Calculated properties

RhTe (P6$_3$/mmc) / GGA-PBEsol / cell volume (Z = 2) 77.89 Å³
perovskite CrHoO$_3$ / r²SCAN / cell volume 215.4 Å³ / number of atoms in the cell 20
MnSb$_3$ (Im$\bar{3}$) / r²SCAN / cell volume 891.2 Å³ / number of atoms in the cell 32
PuNaCsCl$_6$ (P$\bar{3}$1c) / r2SCAN+rVV10 / cell volume 639.2 Å³ / number of formula units Z 2 / volume per atom 35.51 Å³
BeTe (Pnnm) / r2SCAN+rVV10 / cell volume 187.5 Å³ / number of formula units Z 4
Rh$_2$BiRbO$_6$ (R$\bar{3}$) / GGA-PBEsol / cell volume (hexagonal axes) 521.1 Å³ / number of formula units Z 3 / volume per atom 17.37 Å³
Ge$_7$Si$_3$ (R3m) / GFN1-xTB (tight binding) / cell volume (hexagonal axes, 30 atoms) 708.7 Å³ / volume per atom 23.62 Å³
alpha-quartz SiO2 (P3221) / r²SCAN / cell volume (Z = 3) 113.9 Å³ / volume per atom 12.66 Å³
monoclinic WP$_2$ / PET-OMat-S (machine-learned potential) / cell volume 179.0 Å³ / number of formula units Z 4
SrRh2B3 (I4/mmm) / GGA-PBEsol / cell volume (12 atoms) 158.4 Å³
ZnZr$_2$As (Amm2) / r²SCAN / cell volume 148.8 Å³ / number of atoms in the cell 8 / volume per atom 18.60 Å³
Ni$_3$CoZr$_2$Ge$_3$ (Amm2) / r²SCAN / cell volume 254.8 Å³ / number of atoms in the cell 18